DFT results

Ta5Nb6Au [Immm] by r²SCAN => reflectivity (450 nm) 52 %, reflectivity (550 nm) 60 %, reflectivity (633 nm) 64 %, reflectivity (650 nm) 64 %
La₃AgN [Cmcm] by r2SCAN+rVV10 => reflectivity (450 nm) 39 %, reflectivity (550 nm) 52 %, reflectivity (633 nm) 58 %, reflectivity (650 nm) 59 %
Y₄GeAs₃ [Pm-3m] by r²SCAN => reflectivity (450 nm) 30 %, reflectivity (550 nm) 31 %, reflectivity (633 nm) 32 %, reflectivity (650 nm) 33 %
Ti₃Rh₂Au [P4/mmm] by r²SCAN => reflectivity (450 nm) 47 %, reflectivity (550 nm) 47 %, reflectivity (633 nm) 54 %, reflectivity (650 nm) 56 %
LaPd₃Si [P4mm] by r²SCAN => reflectivity (450 nm) 46 %, reflectivity (550 nm) 47 %, reflectivity (633 nm) 57 %, reflectivity (650 nm) 59 %
Ba₂Zn₄InGa₃ [P-4m2] by r²SCAN => reflectivity (450 nm) 54 %, reflectivity (550 nm) 53 %, reflectivity (633 nm) 51 %, reflectivity (650 nm) 50 %
LaYNi4In2 [Pmm2] by r²SCAN => reflectivity (450 nm) 53 %, reflectivity (550 nm) 55 %, reflectivity (633 nm) 54 %, reflectivity (650 nm) 55 %
Y₂Rh₅Zn₅ [Pmmm] by r²SCAN => reflectivity (450 nm) 55 %, reflectivity (550 nm) 61 %, reflectivity (633 nm) 64 %, reflectivity (650 nm) 65 %
Heusler LiPd2Ge [Fm-3m] by r²SCAN => reflectivity (450 nm) 33 %, reflectivity (550 nm) 49 %, reflectivity (633 nm) 66 %, reflectivity (650 nm) 70 %
Ti₄Mn₅Al [P4/mmm] by r²SCAN => reflectivity (450 nm) 46 %, reflectivity (550 nm) 44 %, reflectivity (633 nm) 47 %, reflectivity (650 nm) 48 %
TmMn₂ [P6₃/mmc] by r²SCAN => reflectivity (450 nm) 47 %, reflectivity (550 nm) 48 %, reflectivity (633 nm) 53 %, reflectivity (650 nm) 53 %
BaMg₂In₄Ga [R-3m] by r²SCAN => reflectivity (450 nm) 74 %, reflectivity (550 nm) 76 %, reflectivity (633 nm) 76 %, reflectivity (650 nm) 76 %
La₄YAu₅ [P4/mmm] by r²SCAN => reflectivity (450 nm) 46 %, reflectivity (550 nm) 67 %, reflectivity (633 nm) 56 %, reflectivity (650 nm) 56 %
CaY₄Se₅ [R-3m] by r²SCAN => reflectivity (450 nm) 10 %, reflectivity (550 nm) 43 %, reflectivity (633 nm) 71 %, reflectivity (650 nm) 74 %
Hf₃TiN [Pm-3m] by r²SCAN => reflectivity (450 nm) 43 %, reflectivity (550 nm) 45 %, reflectivity (633 nm) 51 %, reflectivity (650 nm) 54 %
Sr₂IrSnN [P4/mmm] by r²SCAN => reflectivity (450 nm) 40 %, reflectivity (550 nm) 45 %, reflectivity (633 nm) 66 %, reflectivity (650 nm) 68 %
Sc5Rh4Sn [P4/mmm] by r²SCAN => reflectivity (450 nm) 38 %, reflectivity (550 nm) 48 %, reflectivity (633 nm) 55 %, reflectivity (650 nm) 56 %
Nb2MoIn [P4/mmm] by r²SCAN => reflectivity (450 nm) 60 %, reflectivity (550 nm) 57 %, reflectivity (633 nm) 55 %, reflectivity (650 nm) 55 %
VMn₆Ge [P4/mmm] by r²SCAN => reflectivity (450 nm) 44 %, reflectivity (550 nm) 43 %, reflectivity (633 nm) 48 %, reflectivity (650 nm) 48 %
Sc₂VAl₃ [R-3m] by r²SCAN => reflectivity (450 nm) 52 %, reflectivity (550 nm) 56 %, reflectivity (633 nm) 54 %, reflectivity (650 nm) 53 %
SrCoNi [Imma] by r²SCAN => reflectivity (450 nm) 50 %, reflectivity (550 nm) 56 %, reflectivity (633 nm) 59 %, reflectivity (650 nm) 59 %
L12 Pt3Cu [Pm-3m] by r²SCAN => reflectivity (450 nm) 68 %, reflectivity (550 nm) 75 %, reflectivity (633 nm) 73 %, reflectivity (650 nm) 73 %
Sc₈Ru₂Sn [Imm2] by r²SCAN => reflectivity (450 nm) 50 %, reflectivity (550 nm) 49 %, reflectivity (633 nm) 49 %, reflectivity (650 nm) 49 %
Ca₂Pt₄ZnAl₃ [P-4m2] by r²SCAN => reflectivity (450 nm) 57 %, reflectivity (550 nm) 65 %, reflectivity (633 nm) 67 %, reflectivity (650 nm) 68 %